Crystal & Symmetry & Theory & r2SCAN mean spin splitting at E$_F$ [meV] \\
\hline
LaPtSi & I41md & r²SCAN with spin-orbit coupling & 145 \\
Au$_3$Hg$_2$Bi & R3m & r²SCAN with spin-orbit coupling & 131 \\
YPtPb & P-62m & r²SCAN with spin-orbit coupling & 59 \\
Zr2PdSb3 & P-4m2 & r²SCAN with spin-orbit coupling & 48 \\